compound, symmetry, theory, remark, result
SnZrSSe3, "Cm, #8", r²SCAN+D3(BJ), -, volume of the unit cell (12 atoms) 302.7 Å³
IrTiSr3O7, "I4mm, #107", r²SCAN, -, volume of the unit cell 313.4 Å³; number of atoms in the cell 24
InCu6Y6Ge2, "C2/m, #12", PET-OMat-S (machine-learned potential), -, unit-cell volume 607.2 Å³; number of formula units Z 2; volume per atom 20.24 Å³
Ca3LiN, "R3m, #160", GGA-PBEsol, -, volume of the unit cell (hexagonal axes) 398.7 Å³; number of atoms in the cell 15
V3O2, "P21/m, #11", r²SCAN, -, unit cell volume (20 atoms) 207.8 Å³
Zn2Cu3SbO6, "C2/m, #12", HSE, -, volume of the unit cell 291.4 Å³; number of formula units Z 2
FeMn2LiF8, "P-1, #2", r²SCAN+U, -, cell volume V (12 atoms) 133.3 Å³
AgRuO5P, "Pnma, #62", r²SCAN+rVV10, -, unit cell volume (Z = 4) 379.8 Å³
SnO2, Fd-3m, LDA, -, unit cell volume 710.5 Å³; number of formula units Z 16
AgRbK2OI2, I4mm, r²SCAN, -, volume of the unit cell 483.2 Å³; number of formula units Z 2
Zr2Y2Se7, "C2/m, #12", GGA-PBEsol, -, unit cell volume (22 atoms) 685.3 Å³
SnZnMg, "F-43m, #216", r²SCAN, -, volume of the conventional unit cell (12 atoms) 259.3 Å³
CsNiH, Cmcm, PET-MAD-S 1.6 (machine-learned potential), -, volume of the unit cell 271.9 Å³; number of atoms in the cell 12
SbNTe, P21/c, PET-OMat-S+D3(BJ) (machine-learned potential), doubtful: it relaxed to a cell whose proportions differ from the given one's by over 8%, conventional cell volume (Z = 4) 402.1 Å³
Pt2LuSi2, "I4/mmm, #139", r²SCAN, -, cell volume 167.2 Å³; number of atoms in the cell 10; volume per atom 16.72 Å³
Pt12TaY3, "P4/mmm, #123", r²SCAN, -, cell volume (Z = 1) 268.6 Å³; volume per atom 16.79 Å³
CTeO5, "P-1, #2", r²SCAN+rVV10, -, cell volume V (Z = 10) 879.2 Å³
NiRhV3Ta3, "R3, #146", HSE, -, "cell volume V (hexagonal axes, Z = 3) 353.4 Å³"
SnTi2PbBa4O12, "P4/mmm, #123", r²SCAN, -, cell volume V (20 atoms) 275.4 Å³
Sc6RhP2, P-62m, GGA-PBEsol, -, unit-cell volume 167.3 Å³; number of formula units Z 1
ZnSe, "P63/mmc, #194", PET-OMAD-S+D3(BJ) (machine-learned potential), -, cell volume (4 atoms) 71.25 Å³
beta-Sn3N4, P63/m, LDA, -, volume of the conventional unit cell (14 atoms) 222.2 Å³; volume per atom 15.87 Å³
ordered WS1.5Se0.5, "Cm, #8", PBE+D3(BJ), -, unit cell volume 215.8 Å³; number of atoms in the cell 12
C13H20O7, P21, r²SCAN+rVV10, -, volume of the unit cell (80 atoms) 658.4 Å³
double perovskite WMgCa2O6, -, GGA-PBEsol, -, cell volume V 230.4 Å³; number of formula units Z 2
PtRhZr, "P63/mmc, #194", vdW-DF-cx, -, unit-cell volume (6 atoms) 97.85 Å³
Ga3Fe4Ge, "Im-3m, #229", revTPSS, -, volume of the unit cell (Z = 2) 183.8 Å³
CuRuYLa, "F-43m, #216", r²SCAN, -, volume of the conventional unit cell 345.3 Å³; number of atoms in the cell 16; volume per atom 21.58 Å³
Al4GaInPd4, "C2/m, #12", MACE-MPA-0 (machine-learned potential), -, volume of the unit cell 341.7 Å³; number of formula units Z 2
IrY2Si2, "P4/mbm, #127", r²SCAN, -, conventional cell volume 189.0 Å³; number of atoms in the cell 10
LaMn2CmO6, "Pmc21, #26", r²SCAN+U, -, cell volume V 243.4 Å³; number of atoms in the cell 20
FeBa3S5, "P-6, #174", r²SCAN+rVV10, -, cell volume (Z = 2) 443.5 Å³; volume per atom 24.64 Å³